DFT results

intermetallic CoCuTi₂ [Imm2, orthorhombic], using the CoCuAl₂ cell parameters by HSE → calculated bandgap 0.00 eV
CaTi2F10 [C2], (001) surface, ending in half a plane of F over F and TiF, from the bulk band edges by r²SCAN → surface ionization potential 10.49 eV
intermetallic AcNiGa₃ [I4mm, tetragonal], (110)-oriented surface, NSP calculation by r²SCAN → work function Φ 3.64 eV
RbPuSnS₃ (rubidium plutonium tin sulfide) [P2₁/m, monoclinic] by r2SCAN+rVV10 → saturation magnetisation μ_0M_s 0.32 T
Sc₄SbS₃ [P6₃/mmc, hexagonal] by r2SCAN+rVV10 → shear modulus 59 GPa, Young's modulus of elasticity 147 GPa
La3Al3Sn2 [Cmcm] by r²SCAN → perceptual lightness L* 75, CIELAB a* (+ red, − green) 0.00, CIE 1976 b* coordinate -1, C* value in CIELAB color space 1
YPd₆As₄ (yttrium palladium arsenide) [P6̄m2, hexagonal] by r²SCAN → ρλ along the worst axis 33.1 ×10⁻¹⁶ Ω m²
Ba3Lu4O9 [R32] by r2SCAN with independent particles and HSE06's gap → Abbe number 37.9, variation of the optical absorption onset with polarisation 0.15 eV, high-frequency dielectric constant ε∞ in the independent-particle approximation 3.84, theoretical maximum solar cell efficiency for a film 500 nm thick 0.0 %, absorption coefficient at 589 nm 0.00 per μm
Na₂CuCoF₆ (sodium copper cobalt fluoride) [P2₁/c, monoclinic] by r2SCAN+U → net magnetization 0.20 μB per atom
Tl3GdI6 [C2] by HSE → calculated bandgap 3.28 eV
BiTiNbO6 [Pna21] by r²SCAN → E_f -2.63 eV per atom
SrPd₂F₆ (strontium palladium fluoride) [C2/m, monoclinic] by HSE → calculated direct band gap 2.68 eV, calculated band gap with SOC 2.31 eV
1L-PtSe₂ contacted by Re (101̄0) by r2SCAN+rVV10 (remark: the sheet didn't stay whole) → work of adhesion W_adh for rigid separation 4.19 J m-2, interface distance d 1.80 Å, work function Φ of the contact 4.82 eV, change in vacuum level upon adsorption of the 2D material 0.459 eV
intermetallic BaCuGa [P6̄m2, hexagonal] by GGA-PBEsol → minimum optical phonon frequency ω_min at the Γ point (imaginary modes negative) 92.44 cm^-1
CsLi2NbS4 [I-42m] by HSE → calculated bandgap 3.00 eV
Rb₂RaTa₂O₇ (rubidium radium tantalum oxide) [I4/mmm, tetragonal] by r2SCAN + SOC → magnitude of the valence-band spin splitting 0.00 meV, valence-band spin-splitting coefficient α 0.00 eV Å, conduction-electron spin splitting 0.00 meV, conduction band spin splitting parameter αc 0.00 eV Å